1. cubic disodium sulfide: PET-OMAD-S (machine-learned potential) cell volume V (Z = 4) 275.5 Å³